Calculated properties

We ran r2SCAN + SOC on electrons in monoclinic Li5AlS4 (lithium aluminum sulfide) (P2_1/m, No. 11) and found that its thermoelectric power (TEP) at 900 K with doping of 1e+18 per cubic centimetre is -636 μV/K, its thermoelectric power (TEP) at 900 K with doping of 1e+19 per cubic centimetre is -439 μV/K, its thermoelectric power (TEP) at 900 K with doping of 1e+20 per cubic centimetre is -252 μV/K and its thermoelectric power (TEP) at 900 K with doping of 1e+21 per cubic centimetre is -101 μV/K.

We ran r2SCAN and r2SCAN+rVV10 on rhombohedral CdZnTe2 (cadmium zinc telluride) (R3m, No. 160) and found that its largest linear electro-optic coefficient is 5.97 pm/V, its maximum n³r is 130 pm/V and its maximum electro-optic figure of merit n³r/ε (ε along the field) is 12.4 pm/V.

We ran LDA+U on trigonal Sn2NiF6 (tin nickel fluoride) (P-3, No. 147) and found that its largest on-site spin moment is 1.798 Bohr magnetons.

We ran HSEsol on tetragonal LaMnSi (lanthanum manganese silicide) (P4/nmm, No. 129) and found that its computed bandgap energy is 0.0 eV.

We ran r2SCAN+rVV10 on triclinic AlInCu2Se2S2 (P1, No. 1) and found that its mean atomic volume is 21 Å^3/atom.

We ran r2SCAN+U on orthorhombic U3O7F (Amm2, No. 38) and found that its energy above the convex hull is 0.0 meV per atom and its mass per unit volume is 8.16 g/cm³.

We ran r2SCAN+rVV10 on Ag4Sn3Se8 (R-3m) and found that its shear modulus is 12.7 GPa, its modulus of elasticity is 35.7 GPa, its Poisson coefficient is 0.40, its mass per unit volume is 6.41 g/cm³, its bulk modulus (K) is 61.0 GPa and its universal elastic anisotropy (AU) is 5.4.

When orthorhombic MgP2 (magnesium phosphide) (Pna2_1, No. 33) is calculated with HSE, the computed bandgap energy is 2.0 eV.